First-principles data

DFT (r2SCAN) run on Cu₂Mn₂O₇ [Fdd2] finished: Curie Weiss temperature = -301 K
r2SCAN+U run on double perovskite La₂MnTiO₆ finished: Curie Weiss temperature = -20 K
DFT (r2SCAN) run on KAg5F8 [P1] finished: Curie Weiss temperature = -64 K
DFT (r2SCAN) run on MgMn₂Se₃ [Immm] finished: Curie Weiss temperature = -263 K
r2SCAN+U+rVV10 run on HgCrSbCl6 [P312] finished: Curie Weiss temperature = -14 K
DFT (r2SCAN) run on Cs₈Fe₂O₇ [P2₁/c] finished: Curie Weiss temperature = -342 K
DFT (r2SCAN) run on Fe3Te3O9(TeO3) [P21/c] finished: Curie Weiss temperature = -264 K
r2SCAN+U run on Li₃Fe(CO₃)(PO₄) [P2₁/m] finished: Curie Weiss temperature = -11 K
r2SCAN+U run on Sr(VO)₂(PO₄)₂ [Fdd2] finished: Curie Weiss temperature = 6.4 K
DFT (r2SCAN) run on Ag₂(PF₆)F₂ [P-3m1] finished: Curie Weiss temperature = 150 K
DFT (r2SCAN) run on Na₂MnSn₂S₆ [C2/m] finished: Curie Weiss temperature = -22 K
r2SCAN+U run on Ra₂MnNbO₆ [I4/mmm] finished: Curie Weiss temperature = -44 K
r2SCAN+U run on quadruple perovskite LaMn₃Cr₄O₁₂ finished: Curie Weiss temperature = 93 K
r2SCAN+U run on Li2CeCoF8 [Cmmm] finished: Curie Weiss temperature = -0.013 K
DFT (r2SCAN) run on Bi3RuO7 [C2221] finished: Curie Weiss temperature = -473 K
r2SCAN+U run on NaV₃(PO₄)₃ [Ima2] finished: Curie Weiss temperature = 96 K